DFT results

orthorhombic Mg$_5$Mn$_2$O$_8$ (Immm, orthorhombic), ion: Cu, by: interstitial, directions: 1 | a learned potential (on structures that it relaxed and DFT didn't) | lowest barrier to long-range interstitial Cu migration from a machine-learned interatomic potential: 5.63 eV